First-principles data

| formula | symmetry | method | result |
|---|---|---|---|
| SrPd2Pt3 | P6/mmm | r²SCAN | DOS(EF) (with SOC) 0.59 per eV per atom |
| Cs6TlAs3 | P21/m, #11 | r2SCAN+rVV10 | As 4s-band center vs. VBM (occupied states) -9.05 eV; per-atom electron population of the occupied As(4p) states 4.4; As 4p-band center vs. VBM (occupied states) -0.71 eV |